SevenNet-l3i5 (machine-learned potential) gives Rb2AuI in Fm-3m a conventional cell volume (Z = 4) of 672.7 Å³.
vdW-DF predicts that Mg3ZnS4 in P-43m has a cell volume (8 atoms) of 188.0 Å³ and a volume per atom of 23.50 Å³.
LAK predicts that Li2PdO2 in Immm has a volume of the conventional unit cell (10 atoms) of 107.2 Å³.
PET-OMat-S (machine-learned potential) predicts that Bi3RuFe2O9 in C2/m has a volume of the conventional unit cell (Z = 2) of 387.1 Å³.
PBE+U predicts that Ba5VSn4O15 in Cmmm has a unit cell volume (50 atoms) of 711.5 Å³.
PBEsol gives Sr2TlInBr6 in R3 a unit cell volume (hexagonal axes, 30 atoms) of 1126 Å³.
PET-MAD-S 1.6 (machine-learned potential) predicts that FeB-type HfSi in Pnma has a unit cell volume of 135.5 Å³ and a number of atoms in the cell of 8.
MACE-MPA-0+D3(BJ) (machine-learned potential) predicts that SrCaBi4O8 in Cm has a unit cell volume of 497.3 Å³ and a number of atoms in the cell of 28.
PBE predicts that BiSbO3 in F-43m has a unit cell volume of 1531 Å³ and a number of atoms in the cell of 80.
r²SCAN+rVV10 predicts that Sn3Cl2Br4 in P-3m1 has a cell volume V of 290.1 Å³, a number of formula units Z of 1 and a volume per atom of 32.24 Å³.
PBE gives platinum monosilicide (PtSi) in F-43m a unit cell volume (Z = 4) of 160.5 Å³.
r²SCAN+rVV10 gives Ba5S4Br in Immm a volume of the unit cell (20 atoms) of 658.0 Å³ and a volume per atom of 32.90 Å³.
r²SCAN+rVV10 predicts that La2Pd2In in P4/mbm has a unit cell volume of 244.4 Å³ and a number of formula units Z of 2.
HSE06 predicts that BaHfAs2 in R-3m has a cell volume V (hexagonal axes, 12 atoms) of 318.8 Å³ and a volume per atom of 26.56 Å³.
r²SCAN+rVV10 predicts that BiScSe in P4/nmm has a unit cell volume (Z = 2) of 151.2 Å³.
LDA predicts that RbPdF6 in R-3m has a unit cell volume (hexagonal axes, Z = 3) of 324.7 Å³.